Calculated properties

1. rhombohedral Mg9LaSr2 (space group R-3m): DFT (r2SCAN) (ρλ)_max (worst transport axis) 21.5 ×10⁻¹⁶ Ω m²
2. trigonal Zr2PtS3Se3 (space group P3m1): optB88-vdW calculated direct gap Eg,dir 0.942 eV
3. La3Cu2Zn4 (space group C2/m): DFT (r2SCAN) (remark: metallic, and in good metals electrons carry most of the heat) B/G 3.24, longitudinal sound velocity vL 3.60 km s⁻¹, vt 1.69 km s⁻¹, mean sound speed 1.90 km s⁻¹, Debye temperature TD 202 K, minimum lattice thermal conductivity 0.50 W/mK
4. Ac(OH)S (space group P3m1): DFT (r2SCAN) average electron effective mass 0.44 m0